First-principles data

crystal	symmetry	method	polar double-well depth (upper bound) [meV per atom]	nonpolar reference energy per atom above the polar state [meV per atom]
In4Se3S	Pmn21	r2SCAN+rVV10	21.0	21.0